Simulation summary

compound & symmetry & theory & result \\
\hline
Lu5Re2O12 & C2/m & PBEsol & unit-cell volume 468.5 Å³; number of formula units Z 2 \\
Ba3LaO4 & C2/m & PBEsol & conventional cell volume 309.2 Å³; number of atoms in the cell 16 \\
PbCdLi$_{2}$ & F$\bar{4}$3m & PBEsol & conventional cell volume (16 atoms) 322.6 Å³ \\
W$_{3}$N$_{2}$ & R$\bar{3}$m & LDA & volume of the unit cell (hexagonal axes) 166.3 Å³; number of atoms in the cell 15 \\
CuAlSe$_{2}$ (copper aluminum selenide) & P4$_{2}$/m & PBEsol & cell volume V (8 atoms) 197.9 Å³ \\
InPS$_{4}$ & I$\bar{4}$ & HSE06 & unit cell volume 305.0 Å³; number of formula units Z 2 \\
Al$_{9}$Y$_{2}$Ca$_{4}$Li$_{3}$ & R$\bar{3}$m & r2SCAN & volume of the unit cell (hexagonal axes, Z = 3) 1148 Å³ \\
PtLaGe$_{3}$ & I4mm & r2SCAN & unit cell volume 203.1 Å³; number of atoms in the cell 10 \\
Bi4Cu2O4Te3 & I4/mmm & HSE06 & cell volume V (26 atoms) 511.9 Å³ \\
V$_{2}$CoS$_{4}$ & C2/m & HSE06 & cell volume (14 atoms) 198.0 Å³ \\
AlIn$_{3}$N$_{2}$As$_{2}$ & Pmm2 & PET-OMAD-S (machine-learned potential) & unit cell volume 157.0 Å³; number of formula units Z 1; volume per atom 19.63 Å³ \\
Zr3Mg & Pm-3m & PET-OMat-S (machine-learned potential) & conventional cell volume (4 atoms) 89.61 Å³ \\